Simulation summary

r2SCAN+rVV10 predicts that triclinic AuNaH3 (space group P-1, triclinic) has a cell volume V (Z = 2) of 131.0 Å³ and a volume per atom of 13.10 Å³.
r2SCAN+U predicts that monoclinic Mn3O6H2 (space group C2, monoclinic) has a conventional cell volume (22 atoms) of 191.2 Å³ and a volume per atom of 8.690 Å³.